CuNiO2 [C2/m]
functional: r2SCAN+U
elastic stiffness constant C<sub>11</sub>: 220 GPa
elastic stiffness constant C<sub>12</sub>: 106 GPa
elastic stiffness constant C<sub>13</sub>: 111 GPa
elastic stiffness constant C<sub>22</sub>: 398 GPa
elastic stiffness constant C<sub>23</sub>: 172 GPa
elastic stiffness constant C<sub>33</sub>: 358 GPa

In2Te2Se [Cc]
functional: r2SCAN+rVV10 and r2SCAN
elastic stiffness constant C<sub>46</sub>: -4.7 GPa

BaIr<sub>2</sub>BP [I4mm]
functional: DFT (r2SCAN)
elastic stiffness constant C<sub>11</sub>: 265 GPa
elastic stiffness constant C<sub>12</sub>: 110 GPa
elastic stiffness constant C<sub>13</sub>: 47.9 GPa
elastic stiffness constant C<sub>33</sub>: 128 GPa
elastic stiffness constant C<sub>44</sub>: 38.1 GPa
elastic stiffness constant C<sub>66</sub>: 142 GPa

m-silver dimolybdate
functional: DFT (r2SCAN)
elastic stiffness constant C<sub>44</sub>: 12.6 GPa
elastic stiffness constant C<sub>55</sub>: 18.0 GPa
elastic stiffness constant C<sub>66</sub>: 21.4 GPa
elastic stiffness constant C<sub>15</sub>: -3.7 GPa
elastic stiffness constant C<sub>25</sub>: -4.1 GPa
elastic stiffness constant C<sub>35</sub>: -1.6 GPa

Cu2 Hg1 S3 Se1 Sn1 [Cm, monoclinic]
functional: DFT (r2SCAN)
elastic stiffness constant C<sub>46</sub>: -0.1 GPa

ZrTi<sub>4</sub>Ni<sub>2</sub> [Cmmm]
functional: DFT (r2SCAN)
elastic stiffness constant C<sub>11</sub>: 179 GPa
elastic stiffness constant C<sub>12</sub>: 116 GPa
elastic stiffness constant C<sub>13</sub>: 109 GPa
elastic stiffness constant C<sub>22</sub>: 182 GPa
elastic stiffness constant C<sub>23</sub>: 110 GPa
elastic stiffness constant C<sub>33</sub>: 185 GPa

FePd<sub>2</sub>F<sub>8</sub> [C2/m]
functional: r2SCAN+U
elastic stiffness constant C<sub>46</sub>: 1.9 GPa

Ca<sub>2</sub>Rh<sub>2</sub>Ga<sub>3</sub> [C2/m]
functional: DFT (r2SCAN)
elastic stiffness constant C<sub>11</sub>: 93.3 GPa
elastic stiffness constant C<sub>12</sub>: 50.7 GPa
elastic stiffness constant C<sub>13</sub>: 46.6 GPa
elastic stiffness constant C<sub>22</sub>: 149 GPa
elastic stiffness constant C<sub>23</sub>: 90.3 GPa
elastic stiffness constant C<sub>33</sub>: 134 GPa

Sc<sub>6</sub>NiGa<sub>5</sub> [Cmmm]
functional: DFT (r2SCAN)
elastic stiffness constant C<sub>44</sub>: 71.6 GPa
elastic stiffness constant C<sub>55</sub>: 73.5 GPa
elastic stiffness constant C<sub>66</sub>: 15.9 GPa

Ba<sub>3</sub>AuIn [Fmmm]
functional: DFT (r2SCAN)
elastic stiffness constant C<sub>11</sub>: 52.3 GPa
elastic stiffness constant C<sub>12</sub>: 13.2 GPa
elastic stiffness constant C<sub>13</sub>: 14.1 GPa
elastic stiffness constant C<sub>22</sub>: 40.4 GPa
elastic stiffness constant C<sub>23</sub>: 22.7 GPa
elastic stiffness constant C<sub>33</sub>: 34.4 GPa

Ba<sub>2</sub>Pd<sub>6</sub>AuBi [R-3]
functional: DFT (r2SCAN)
elastic stiffness constant C<sub>15</sub>: 4.0 GPa

AgZrF6 [P-1]
functional: DFT (r2SCAN)
elastic stiffness constant C<sub>45</sub>: -1.8 GPa
elastic stiffness constant C<sub>46</sub>: 5.2 GPa
elastic stiffness constant C<sub>56</sub>: 11.7 GPa